formula; space group; method; cell volume [Å³]; number of atoms in the cell; volume per atom [Å³]
wurtzite GaN; P63mc; vdW-DF-cx; 46.67; 4; 11.67